Calculated properties

Task: estimate the DFT (r2SCAN) result for monoclinic Na3Zr4Se7 [C2/m].
Answer: conventional cell volume 613.5 Å³, number of formula units Z 2 and volume per atom 21.91 Å³

Task: estimate the r2SCAN-L result for tetragonal SrPd2GaP [I4mm].
Answer: conventional cell volume 190.3 Å³ and number of atoms in the cell 10

Q: What does hybrid DFT (HSE06) give for orthorhombic Cs2Ag2ZnHgSe4 [C222]?
A: The conventional cell volume is 575.8 Å³ and the number of formula units Z is 2.

Task: estimate the DFT (PBEsol) result for Ti2CdC MAX phase.
Answer: conventional cell volume (8 atoms) 116.3 Å³